Computed values

trigonal YScBe2B2 (P-3m1) was studied in r2SCAN meta-GGA, where its cell volume V (Z = 1) equals 76.92 Å³.

Within r²SCAN+rVV10, rhombohedral Sr2SbBr (R-3m) is found to have a cell volume V (hexagonal axes) of 433.2 Å³, a number of formula units Z of 3 and a volume per atom of 36.10 Å³.

trigonal ordered In0.5Ga0.5As (P3m1) was studied in DFT-LDA, where its cell volume V equals 98.91 Å³, its number of atoms in the cell equals 4 and its volume per atom equals 24.73 Å³.

Within DFT-LDA, Ga3Al3TeSe2S3 (P31m) is found to have a cell volume V of 279.8 Å³, a number of formula units Z of 1 and a volume per atom of 23.32 Å³.

cubic MnNiBeGa (F-43m) was studied in r2SCAN meta-GGA, where its cell volume V equals 185.8 Å³, its number of formula units Z equals 4 and its volume per atom equals 11.61 Å³.

triclinic SbTiNbO6 (P-1) was studied in DFT (PBEsol), where its cell volume V (18 atoms) equals 218.8 Å³ and its volume per atom equals 12.16 Å³.

Within r2SCAN meta-GGA, monoclinic SnCdGe2N4 (Cm) is found to have a cell volume V of 218.3 Å³ and a number of formula units Z of 2.

trigonal Ti4CrGe3 (P-31m) was studied in r2SCAN meta-GGA, where its cell volume V equals 245.4 Å³ and its number of formula units Z equals 2.